DFT results

C$_{11}$H$_{12}$Cl$_3$N$_2$O$_2$PS (P$\bar{1}$, no. 2) / r2SCAN+rVV10 / hole effective mass at 5° from [101] 16 m0
Rb$_2$SnBr$_2$F$_4$ (I4/mmm, no. 139) / r2SCAN+rVV10 / m* of holes parallel to the (001) plane 3.5 m0 / m$_h$* along c 1.5 m0
Hg$_2$GeO$_4$ (Fddd, no. 70) / DFT-r2SCAN / effective hole mass parallel to a 2.4 m0 / m$_h$* along c 3.0 m0 / hole effective mass along the b axis 6.6 m0
SmZn$_3$P$_3$ (P6$_3$/mmc, no. 194) / DFT-r2SCAN / m* of holes parallel to the (001) plane 0.36 m0 / m$_h$* along c 0.71 m0
Rb$_2$SrPuO$_4$ (P2/m, no. 10) / DFT-r2SCAN / hole effective mass at 7° from [10$\bar{1}$] 7.3 m0 / hole effective mass at 2° from [101] 48 m0
KPd$_2$O$_3$ (R$\bar{3}$m, no. 166) / DFT-r2SCAN / m* of holes parallel to the (001) plane 1.6 m0
PbCdO$_3$ (Pnma, no. 62) / DFT-r2SCAN / m$_h$* along c 4.1 m0 / effective hole mass parallel to a 4.5 m0 / hole effective mass along the b axis 5.9 m0
FeTaO$_4$ (Pbcn, no. 60) / r2SCAN+U / hole effective mass along the b axis 0.90 m0 / effective hole mass parallel to a 2.7 m0 / m$_h$* along c 3.5 m0
BaUZrO$_6$ (P$\bar{3}$1c, no. 163) / DFT-r2SCAN / m* of holes parallel to the (001) plane 2.5 m0 / m$_h$* along c 3.9 m0
TlBa2ReN4 (P21/m) / DFT-r2SCAN / hole effective mass along the b axis 0.84 m0 / hole effective mass along [10$\bar{1}$] 4.4 m0 / hole effective mass at 19° from [101] 8.9 m0
Nd$_2$(CN$_2$)S$_2$ (C2/m, no. 12) / DFT-r2SCAN / effective mass of holes at 7° to the a-axis 1.2 m0 / hole effective mass along the b axis 1.8 m0 / hole effective mass at 7° from the normal to the ab plane 1.9 m0
KBiMnCl$_6$ (P$\bar{3}$1c, no. 163) / r2SCAN+U+rVV10 / m* of holes parallel to the (001) plane 19 m0 / m$_h$* along c 31 m0
rhombohedral Li$_2$KAsBr$_6$ (R$\bar{3}$) / r2SCAN+rVV10 / m* of holes parallel to the (001) plane 2.3 m0
Li$_2$NiO$_3$ (C2/m, no. 12) / r2SCAN+U / hole effective mass at 3° from [101] 1.6 m0 / hole effective mass along the b axis 2.6 m0 / hole effective mass at 4° from [10$\bar{1}$] 6.4 m0
FeNbO$_4$ (C2/m, no. 12) / r2SCAN+U / m$_h$* along c 3.8 m0 / hole effective mass along the b axis 4.2 m0 / m$_h$* (⊥ bc plane) 19 m0
Rb$_5$TlI$_6$ (C2/m, no. 12) / r2SCAN+rVV10 / hole effective mass at 6° from [101] 3.7 m0 / hole effective mass at 6° from [10$\bar{1}$] 7.1 m0 / hole effective mass along the b axis 14 m0
SrFe$_4$O$_8$ (P$\bar{1}$, no. 2) / r2SCAN+U / effective hole mass parallel to a 0.86 m0 / effective mass of holes at 19° to the ac-plane normal 16 m0 / hole effective mass at 15° from [1$\bar{1}$$\bar{1}$] 27 m0
Na$_3$Sc$_3$NpSe$_8$ (R$\bar{3}$m, no. 166) / r2SCAN+rVV10 / m* of holes parallel to the (001) plane 3.5 m0 / m$_h$* along c 33 m0
Ba$_3$In$_2$As$_4$ (C2/c, no. 15) / r2SCAN+rVV10 / hole effective mass at 7° from the normal to the ab plane 0.22 m0 / effective mass of holes at 7° to the a-axis 0.82 m0 / hole effective mass along the b axis 1.3 m0
monoclinic BaCO$_3$ / DFT-r2SCAN / hole effective mass along the b axis 2.1 m0 / hole effective mass at 5° from [10$\bar{1}$] 2.3 m0 / hole effective mass at 20° from [101] 11 m0
NaOsBr$_5$ (C2/c, no. 15) / r2SCAN+rVV10 / hole effective mass at 7° from [10$\bar{1}$] 1.6 m0 / hole effective mass along [101] 3.5 m0 / hole effective mass along the b axis 4.7 m0
Pb$_2$InNpCl$_8$ (P2/m, no. 10) / r2SCAN+rVV10 / hole effective mass at 3° from [101] 5.4 m0 / hole effective mass along [10$\bar{1}$] 47 m0
ZnBeSe$_2$ (I$\bar{4}$2d, no. 122) / DFT-r2SCAN / m* of holes parallel to the (001) plane 0.65 m0 / m$_h$* along c 0.64 m0
La$_2$PdInO$_6$ (P2$_1$/c, no. 14) / DFT-r2SCAN / hole effective mass along the b axis 8.3 m0 / effective hole mass parallel to a 9.6 m0 / hole effective mass m$_h$* normal to the (001) plane 24 m0
Ba$_2$Sr$_2$Bi$_2$S (I4/mmm, no. 139) / r2SCAN+rVV10 / m* of holes parallel to the (001) plane 1.4 m0 / m$_h$* along c 0.28 m0
BaMg$_2$Zr$_2$O$_7$ (I4/mmm, no. 139) / DFT-r2SCAN / m* of holes parallel to the (001) plane 1.2 m0
AgInGeSe$_4$ (I$\bar{4}$, no. 82) / r2SCAN+rVV10 / m* of holes parallel to the (001) plane 1.0 m0 / m$_h$* along c 0.92 m0
Ba$_3$AgSbO$_6$ (R$\bar{3}$c, no. 167) / DFT-r2SCAN / m* of holes parallel to the (001) plane 5.5 m0 / m$_h$* along c 1.6 m0
KBiMgI$_6$ (P312, no. 149) / r2SCAN+rVV10 / m* of holes parallel to the (001) plane 4.0 m0 / m$_h$* along c 4.4 m0
BiNi$_2$SnO$_6$ (R3, no. 146) / r2SCAN+U / m* of holes parallel to the (001) plane 7.6 m0
PaTiCl$_6$ (C2/m, no. 12) / r2SCAN+U+rVV10 / hole effective mass along [101] 11 m0
KCrOsO$_6$ (P312, no. 149) / DFT-r2SCAN / m* of holes parallel to the (001) plane 1.6 m0